MgRuGa in Pmmm | HSE06 | unit-cell volume (Z = 1): 53.79 Å³
A15 Nb3Sn in Pm-3n | PBE0 | unit-cell volume (8 atoms): 147.2 Å³
Hf3Au in Pm-3n | rMS-RPBEl | unit-cell volume (8 atoms): 159.2 Å³
TaW2Mo in F-43m | r2SCAN | unit-cell volume (16 atoms): 259.7 Å³